Crystal  Symmetry  Theory  Result
monoclinic aluminum niobate (AlNbO4)  P2/c  r²SCAN  mean Bader effective charge QB of Al 2.60 e; mean Bader effective charge QB of Nb 2.90 e; mean Bader effective charge QB of O -1.38 e
HoRhGe2  Immm  r²SCAN  mean Bader effective charge QB of Ho 1.65 e; mean Bader effective charge QB of Rh -1.04 e; mean Bader effective charge QB of Ge -0.30 e
monoclinic Rb2CeYS4  P2/m  r2SCAN+rVV10  mean Bader effective charge QB of Rb 0.80 e; mean Bader effective charge QB of Ce 1.88 e; mean Bader effective charge QB of Y 2.05 e; mean Bader effective charge QB of S -1.38 e
monoclinic Y3ZnGa3  C2/m  r²SCAN  mean Bader effective charge QB of Y 1.56 e; mean Bader effective charge QB of Zn -0.60 e; mean Bader effective charge QB of Ga -1.36 e
monoclinic C11H21N2O5P  P21  r2SCAN+rVV10  mean Bader effective charge QB of C 0.30 e; mean Bader effective charge QB of H 0.07 e; mean Bader effective charge QB of P 3.63 e; mean Bader effective charge QB of O -1.34 e; mean Bader effective charge QB of N -0.85 e
Bi4CuTe7  P-3m1  r2SCAN+rVV10  mean Bader effective charge QB of Bi 0.74 e; mean Bader effective charge QB of Cu 0.34 e; mean Bader effective charge QB of Te -0.47 e
tetragonal Ca5PdGa2  I4/mcm  r²SCAN  mean Bader effective charge QB of Ca 1.26 e; mean Bader effective charge QB of Pd -2.55 e; mean Bader effective charge QB of Ga -1.89 e
rhombohedral Ir2AgSn4  R-3m  r²SCAN  mean Bader effective charge QB of Ir -1.29 e; mean Bader effective charge QB of Ag -0.14 e; mean Bader effective charge QB of Sn 0.68 e
orthorhombic Ba2BeNpSe5  Cmc21  r2SCAN+rVV10  mean Bader effective charge QB of Ba 1.45 e; mean Bader effective charge QB of Be 1.61 e; mean Bader effective charge QB of Np 1.89 e; mean Bader effective charge QB of Se -1.28 e
La3Te2S  C2/m  r2SCAN+rVV10  mean Bader effective charge QB of La 1.49 e; mean Bader effective charge QB of Te -1.41 e; mean Bader effective charge QB of S -1.66 e
trigonal La2Ga6Sn  P-3m1  r²SCAN  mean Bader effective charge QB of La 1.35 e; mean Bader effective charge QB of Ga -0.41 e; mean Bader effective charge QB of Sn -0.23 e
tetragonal Sr4HgF10  I4/m  r²SCAN  mean Bader effective charge QB of Sr 1.72 e; mean Bader effective charge QB of Hg 1.37 e; mean Bader effective charge QB of F -0.82 e
tetragonal Ca2Ni4RhSb3  P-4m2  r²SCAN  mean Bader effective charge QB of Ca 1.41 e; mean Bader effective charge QB of Ni -0.32 e; mean Bader effective charge QB of Rh -0.58 e; mean Bader effective charge QB of Sb -0.32 e
hexagonal CaLaPd2P2  P63/mmc  r²SCAN  mean Bader effective charge QB of Ca 1.45 e; mean Bader effective charge QB of La 1.68 e; mean Bader effective charge QB of Pd -0.59 e; mean Bader effective charge QB of P -0.98 e
monoclinic Sr8AgIn2  C2/m  r²SCAN  mean Bader effective charge QB of Sr 1.07 e; mean Bader effective charge QB of Ag -2.79 e; mean Bader effective charge QB of In -2.88 e
Hf3Zr3In2  Pmmm  r²SCAN  mean Bader effective charge QB of Hf 0.34 e; mean Bader effective charge QB of Zr 0.57 e; mean Bader effective charge QB of In -1.38 e
Sr3In2Ga3  Cmcm  r²SCAN  mean Bader effective charge QB of Sr 1.31 e; mean Bader effective charge QB of In -0.59 e; mean Bader effective charge QB of Ga -0.92 e
In3Te3I  Pnma  r2SCAN+rVV10  mean Bader effective charge QB of In 0.67 e; mean Bader effective charge QB of Te -0.51 e; mean Bader effective charge QB of I -0.47 e
monoclinic Sr5SnSe6  C2/m  r2SCAN+rVV10  mean Bader effective charge QB of Sr 1.50 e; mean Bader effective charge QB of Sn 0.95 e; mean Bader effective charge QB of Se -1.41 e
hexagonal FeTa4S8  P63/mmc  r²SCAN  mean Bader effective charge QB of Fe 1.11 e; mean Bader effective charge QB of Ta 1.73 e; mean Bader effective charge QB of S -1.00 e
hexagonal Zr3Ni2PtAl3  P-62m  r²SCAN  mean Bader effective charge QB of Zr 1.52 e; mean Bader effective charge QB of Ni -2.38 e; mean Bader effective charge QB of Pt -3.79 e; mean Bader effective charge QB of Al 1.33 e
C16H18Br2Sn  P21  r2SCAN+rVV10  mean Bader effective charge QB of Sn 1.62 e; mean Bader effective charge QB of C -0.08 e; mean Bader effective charge QB of H 0.04 e; mean Bader effective charge QB of Br -0.54 e
AcTaON2  P1  r²SCAN  mean Bader effective charge QB of Ac 2.17 e; mean Bader effective charge QB of Ta 2.67 e; mean Bader effective charge QB of O -1.42 e; mean Bader effective charge QB of N -1.71 e
β-Bi5O7I  -  r2SCAN+rVV10  mean Bader effective charge QB of Bi 1.87 e; mean Bader effective charge QB of O -1.24 e; mean Bader effective charge QB of I -0.68 e
monoclinic Ba4Au2N  P21/m  r²SCAN  mean Bader effective charge QB of Ba 1.15 e; mean Bader effective charge QB of Au -1.39 e; mean Bader effective charge QB of N -1.79 e